| crystal | symmetry | functional | bandgap calculated with spin–orbit coupling (SOC) [eV] |
|---|---|---|---|
| PbCo13La6 | I4/mcm | r²SCAN | 0.00 |